Calculated properties

MGGAC gives Au<sub>3</sub>AgIn<sub>3</sub>Sb<sub>2</sub> [I-4m2, no. 119] ((110) biaxial strain, ε = -3%) a density of electronic states g(E) within roughly 0.2 eV on either side of the Fermi level of 0.276 states/eV per atom.